Calculated properties

CuAgGeF₆ [P3̄1c] / DFT-r2SCAN / reflectance (450 nm) 5 % / reflectance (550 nm) 5 % / reflectance (633 nm) 5 % / reflectance (650 nm) 5 %
Ba₂PdGa₇ intermetallic [P4̄m2] / DFT-r2SCAN / reflectance (450 nm) 58 % / reflectance (550 nm) 60 % / reflectance (633 nm) 60 % / reflectance (650 nm) 60 %
lanthanum osmium chloride (La₂Os₂Cl) [P6₃/mmc] / r²SCAN+rVV10 / reflectance (450 nm) 36 % / reflectance (550 nm) 38 % / reflectance (633 nm) 39 % / reflectance (650 nm) 39 %
CaScAu₂ intermetallic [P4/mmm] / DFT-r2SCAN / reflectance (450 nm) 40 % / reflectance (550 nm) 42 % / reflectance (633 nm) 48 % / reflectance (650 nm) 50 %
Zr₂Co₂Au intermetallic [P4/mbm] / DFT-r2SCAN / reflectance (450 nm) 53 % / reflectance (550 nm) 55 % / reflectance (633 nm) 54 % / reflectance (650 nm) 54 %
YCu2Al9 [I41/amd] / DFT-r2SCAN / reflectance (450 nm) 74 % / reflectance (550 nm) 77 % / reflectance (633 nm) 78 % / reflectance (650 nm) 78 %
Sr2Zn3In4Al [P-4m2] / DFT-r2SCAN / reflectance (450 nm) 59 % / reflectance (550 nm) 56 % / reflectance (633 nm) 61 % / reflectance (650 nm) 61 %
TiFeSi [Amm2] / DFT-r2SCAN / reflectance (450 nm) 50 % / reflectance (550 nm) 52 % / reflectance (633 nm) 54 % / reflectance (650 nm) 54 %
Pa9O2N14 [P-3] / DFT-r2SCAN / reflectance (450 nm) 39 % / reflectance (550 nm) 33 % / reflectance (633 nm) 29 % / reflectance (650 nm) 29 %
BaPdPtSb2 [I4/mmm] / r²SCAN+rVV10 / reflectance (450 nm) 43 % / reflectance (550 nm) 47 % / reflectance (633 nm) 44 % / reflectance (650 nm) 44 %
La₂NiPd₃Al₂ intermetallic [P3m1] / DFT-r2SCAN / reflectance (450 nm) 43 % / reflectance (550 nm) 52 % / reflectance (633 nm) 50 % / reflectance (650 nm) 50 %
barium gold aluminum germanide (Ba₂Au₆AlGe) [Immm] / DFT-r2SCAN / reflectance (450 nm) 40 % / reflectance (550 nm) 48 % / reflectance (633 nm) 54 % / reflectance (650 nm) 55 %
UCdBi₂ intermetallic [P4/mmm] / r²SCAN+rVV10 / reflectance (450 nm) 50 % / reflectance (550 nm) 53 % / reflectance (633 nm) 58 % / reflectance (650 nm) 59 %
barium lanthanum boride (BaLaB₁₂) [Fm3̄m] / DFT-r2SCAN / reflectance (450 nm) 28 % / reflectance (550 nm) 28 % / reflectance (633 nm) 20 % / reflectance (650 nm) 18 %
YSc₃Zn₈ intermetallic [P3m1] / DFT-r2SCAN / reflectance (450 nm) 43 % / reflectance (550 nm) 55 % / reflectance (633 nm) 58 % / reflectance (650 nm) 59 %
scandium cobalt ruthenium silicide (ScCoRuSi) [F4̄3m] / DFT-r2SCAN / reflectance (450 nm) 44 % / reflectance (550 nm) 40 % / reflectance (633 nm) 53 % / reflectance (650 nm) 54 %